PBEsol predicts that tetragonal Cr2Co8In5Ga (space group I4/mmm) has a volume of the unit cell of 425.3 Å³, a number of formula units Z of 2 and a volume per atom of 13.29 Å³.
PBE0 predicts that orthorhombic Ca2SnTe3 (space group Immm) has a volume of the unit cell of 391.6 Å³ and a number of formula units Z of 2.
WC predicts that MgCdSe2 (space group Amm2) has a volume of the unit cell of 451.5 Å³, a number of atoms in the cell of 16 and a volume per atom of 28.22 Å³.
r2SCAN predicts that cubic PdPt3Ge8 (space group Pm-3m) has a volume of the unit cell of 218.3 Å³ and a number of formula units Z of 1.